{"formula": "tetragonal NaLaSn2O6", "sg": "P4/mmm, tetragonal", "xc": "PBEsol", "unit cell volume [Å³]": 132.5, "number of atoms in the cell": 10}
{"formula": "zinc-blende ZnSe", "xc": "vdW-DF-C09", "conventional cell volume (8 atoms) [Å³]": 179.8}
{"formula": "tetragonal WGe2", "sg": "I4/mmm, tetragonal", "xc": "SevenNet-l3i5 (machine-learned potential)", "volume of the unit cell (Z = 2) [Å³]": 92.69, "volume per atom [Å³]": 15.45}
{"formula": "monoclinic Hg3S2Se", "sg": "Cc, monoclinic", "xc": "r2SCAN+D3(BJ)-ATM", "volume of the unit cell (24 atoms) [Å³]": 644.0}
{"formula": "tetragonal Y2W", "sg": "I4/mmm, tetragonal", "xc": "HSE03", "conventional cell volume [Å³]": 159.2, "number of formula units Z": 2, "volume per atom [Å³]": 26.53}
{"formula": "rhombohedral Co4P4Se3S", "sg": "R3, rhombohedral", "xc": "PBEsol", "unit-cell volume (hexagonal axes) [Å³]": 493.6, "number of formula units Z": 3}
{"formula": "antifluorite Na2O", "xc": "PBEsol", "unit cell volume (Z = 4) [Å³]": 169.3, "volume per atom [Å³]": 14.11}
{"formula": "trigonal Ba3Pt4Zn2In2", "sg": "P-3m1, trigonal", "xc": "r2SCAN", "volume of the unit cell (11 atoms) [Å³]": 291.4, "volume per atom [Å³]": 26.49}